First-principles data

formula & symmetry & theory & remark & result \\
\hline
triclinic ZnNiZrO$_5$ & P$\bar{1}$, no. 2 & r2SCAN+U & - & magnetic moment 0.00 μB per formula unit \\
hexagonal Lu$_3$Ni$_2$CuAl$_3$ & P$\bar{6}$2m, no. 189 & r2SCAN meta-GGA & - & net magnetic moment 0.00 μB per formula unit \\
UPt4B & P6/mmm & TM & another spin order may be lower & net magnetic moment 2.16 μB/formula unit \\
orthorhombic LaRh$_5$Si$_2$ & Immm, no. 71 & r2SCAN meta-GGA & - & total spin moment 0.00 μB per formula unit \\
CrSBr & Pmmn & rev-vdW-DF2 & - & magnetic moment per formula unit 3.0 μB \\
trigonal AgAlP$_2$S$_6$ & P$\bar{3}$1c, no. 163 & HSE06+D3 & - & magnetic moment 0.00 μB/formula unit \\
tetragonal VFe$_3$N & P4/mmm, no. 123 & DFT (PBEsol) & doubtful & total magnetic moment per formula unit 3.76 μB \\
hexagonal Tl$_2$OsO$_5$ & P6$_3$/m, no. 176 & DFT (PBEsol) & - & total magnetic moment 0.00 μB/formula unit \\
tetragonal TiSiAs & P4/nmm, no. 129 & r2SCAN meta-GGA & - & magnetic moment 0.00 μB/formula unit \\
Pt2CoAl4 & P4/mmm & HISS & another spin order may be lower & total magnetic moment per formula unit 1.57 μB \\
Ru4Ir3RhCo2 & C2 & r2SCAN meta-GGA & another spin order may be lower & net moment 3.18 μB/formula unit \\
AgZn2InTe4 & I-4 & r2SCAN+rVV10 & - & total spin moment 0.00 μB/formula unit \\
orthorhombic Hf$_5$Co$_2$Te$_2$ & Cmcm, no. 63 & r2SCAN meta-GGA & - & net moment per formula unit 0.00 μB \\
triclinic VS$_4$I & P$\bar{1}$, no. 2 & r2SCAN+rVV10 & - & magnetic moment per formula unit 0.00 μB \\
monoclinic Au$_2$Hf$_2$O$_5$ & P2/m, no. 10 & r2SCAN meta-GGA & - & net moment 0.00 μB/formula unit \\
tetragonal Ba$_3$Sc$_2$O$_5$F$_2$ & I4/mmm, no. 139 & r2SCAN meta-GGA & - & net magnetic moment 0.00 μB/formula unit \\
GdI3O9 & P21/c & HSE06 hybrid DFT & - & total magnetic moment per formula unit 7.00 μB \\
cubic FeNi & Pm$\bar{3}$m, no. 221 & AM05 & - & net moment per formula unit 3.47 μB \\
BiAlWO6 & P3 & r2SCAN+D4 & - & magnetic moment 0.00 μB per formula unit \\
tetragonal MnFe$_2$Pt$_2$Ni$_5$ & P4mm, no. 99 & vdW-DF2 & another spin order may be lower & net magnetic moment 12.17 μB per formula unit \\
tetragonal Ba$_2$PbTiO$_6$ & P4/mmm, no. 123 & HSE06 hybrid DFT & - & magnetic moment per formula unit 0.00 μB \\
monoclinic Li$_2$BaCdAs$_2$ & P2/m, no. 10 & r2SCAN meta-GGA & - & net magnetic moment 0.00 μB/formula unit \\
ceria (CeO$_2$) & Fm$\bar{3}$m, no. 225 & r2SCAN+rVV10 & - & net moment 0.00 μB/formula unit \\
trigonal PbVNAs & P3m1, no. 156 & DFT-LDA & another spin order may be lower & net magnetic moment 0.98 μB per formula unit \\
monoclinic MgGa$_3$Sb$_8$O$_{16}$N & P2, no. 3 & r2SCAN+rVV10 & - & net magnetic moment 0.00 μB per formula unit \\
monoclinic InGa$_3$Al$_4$I$_{16}$ & P2, no. 3 & HSEsol & - & magnetic moment per formula unit 0.00 μB \\
monoclinic Cr$_2$O$_3$(PO$_4$) & P2$_1$, no. 4 & r2SCAN+U & - & net moment per formula unit 3.0 μB \\
Zr4In2N & I41/amd & DFT (PBEsol) & - & total magnetic moment per formula unit 0.00 μB \\
tetragonal MgCdTeS & I4/mmm, no. 139 & r2SCAN meta-GGA & - & total spin moment per formula unit 0.00 μB \\
L12-ordered PtFe$_3$ & - & r2SCAN meta-GGA & - & total magnetic moment per formula unit 9.10 μB \\
trigonal Y$_4$ZrGe$_3$ & P$\bar{3}$1m, no. 162 & DFT (PBE) & - & net moment per formula unit 0.00 μB \\
tetragonal LaC & I4/mmm, no. 139 & r2SCAN+rVV10 & - & total spin moment per formula unit 0.9 μB \\